Calculated properties

| formula | symmetry | method | result |
|---|---|---|---|
| MgHfIr2 | Fm-3m | PET-OMAD-S (machine-learned potential) | volume of the conventional unit cell 252.4 Å³; number of atoms in the cell 16 |
| barium gallium niobium oxide Ba2GaNbO6 | Fm-3m | HSE06 | volume of the conventional unit cell 520.3 Å³; number of formula units Z 4; volume per atom 13.01 Å³ |
| intermetallic Mg2Cu2Ga3 | C2/m | PBEsol | volume of the conventional unit cell (Z = 2) 223.7 Å³; volume per atom 15.98 Å³ |
| calcium silver rhenium oxide Ca2AgReO6 | P21/c | r2SCAN | volume of the conventional unit cell (20 atoms) 256.4 Å³; volume per atom 12.82 Å³ |
| simple cubic Se | Pm-3m | AM05 | volume of the conventional unit cell 21.64 Å³; number of atoms in the cell 1 |
| Zr3Sn | P63/mmc | r2SCAN | volume of the conventional unit cell 178.6 Å³; number of formula units Z 2 |
| tin carbide Sn7C | P3m1 | GFN1-xTB (tight binding) | volume of the conventional unit cell 226.1 Å³; number of atoms in the cell 8 |
| intermetallic Hf3Sn | Pm-3m | AM05 | volume of the conventional unit cell (4 atoms) 83.40 Å³; volume per atom 20.85 Å³ |
| Fe14GaSi | P4/mmm | r2SCAN | volume of the conventional unit cell (Z = 1) 191.5 Å³ |
| RbCuGaAlS4 | C2/c | r2SCAN | volume of the conventional unit cell (Z = 16) 2867 Å³; volume per atom 22.40 Å³ |
| Cs3Np2Cl9 | R-3c | r2SCAN+U | volume of the conventional unit cell (hexagonal axes, 84 atoms) 2882 Å³; volume per atom 34.31 Å³ |
| Pt3Pd3Si2Ge | P-6 | PBEsol | volume of the conventional unit cell (Z = 1) 130.1 Å³ |
| intermetallic CoPt5Cu4 | P4/mmm | EAM (force field) | volume of the conventional unit cell 128.2 Å³; number of formula units Z 1 |
| Si5C3 | Cm | PBEsol | volume of the conventional unit cell (Z = 2) 196.0 Å³ |
| IrAgZn4Si2 | P-6m2 | PET-OMAD-S (machine-learned potential) | volume of the conventional unit cell 121.3 Å³; number of atoms in the cell 8 |
| LaPN2 | C2/c | r2SCAN | volume of the conventional unit cell (Z = 4) 280.2 Å³ |